DFT results

Task: estimate the r2SCAN with HSE06 band edges result for a Cl-for-O substitution (ClO) in LaBiO4 (space group No. 15) (8f site at (0.16, 0.29, 0.66), in equilibrium with the host's decomposition products) (remark: further charges may be stable).
Answer: formation energy with Fermi level in mid gap 1.69 eV